Task: estimate the r²SCAN result for SrNiSi3 (space group I4mm, No. 107).
Answer: first moment of the normalized strontium partial phonon density of states 142 cm-1, first moment of the normalized nickel partial phonon density of states 200 cm-1 and first moment of the normalized silicon partial phonon density of states 253 cm-1

Q: What does r²SCAN give for Sc4Ir7Si6 (space group Im-3m, No. 229)?
A: The first moment of the normalized scandium partial phonon density of states is 195 cm-1, the first moment of the normalized iridium partial phonon density of states is 136 cm-1 and the first moment of the normalized silicon partial phonon density of states is 333 cm-1.

Task: estimate the r2SCAN+U result for MgInCrO4 (space group P4_122, No. 91).
Answer: first moment of the normalized magnesium partial phonon density of states 340 cm-1, first moment of the normalized indium partial phonon density of states 173 cm-1, first moment of the normalized chromium partial phonon density of states 324 cm-1 and first moment of the normalized oxygen partial phonon density of states 467 cm-1

Q: What does r2SCAN+rVV10 give for Ge2Te3 (space group P-31m)?
A: The first moment of the normalized germanium partial phonon density of states is 145 cm-1 and the first moment of the normalized tellurium partial phonon density of states is 93 cm-1.

Q: What does r²SCAN give for Sr2PtH6 (space group Cmce, No. 64)?
A: The first moment of the normalized strontium partial phonon density of states is 118 cm-1, the first moment of the normalized platinum partial phonon density of states is 79 cm-1 and the first moment of the normalized hydrogen partial phonon density of states is 998 cm-1.

Task: estimate the r²SCAN result for Zr2Pd2GaSb (space group I-42d, No. 122).
Answer: first moment of the normalized zirconium partial phonon density of states 171 cm-1, first moment of the normalized palladium partial phonon density of states 149 cm-1, first moment of the normalized gallium partial phonon density of states 154 cm-1 and first moment of the normalized antimony partial phonon density of states 144 cm-1

Task: estimate the r2SCAN+rVV10 result for Cd2GeSiAs4 (space group I-4).
Answer: first moment of the normalized cadmium partial phonon density of states 101 cm-1, first moment of the normalized germanium partial phonon density of states 188 cm-1, first moment of the normalized silicon partial phonon density of states 334 cm-1 and first moment of the normalized arsenic partial phonon density of states 176 cm-1

Q: What does r²SCAN give for BaBi2Mo4O16 (space group C2/c, No. 15)?
A: The first moment of the normalized barium partial phonon density of states is 84 cm-1, the first moment of the normalized bismuth partial phonon density of states is 87 cm-1, the first moment of the normalized molybdenum partial phonon density of states is 280 cm-1 and the first moment of the normalized oxygen partial phonon density of states is 420 cm-1.

Q: What does r²SCAN give for monoclinic wolframite ScNbO4?
A: The first moment of the normalized scandium partial phonon density of states is 266 cm-1, the first moment of the normalized niobium partial phonon density of states is 251 cm-1 and the first moment of the normalized oxygen partial phonon density of states is 440 cm-1.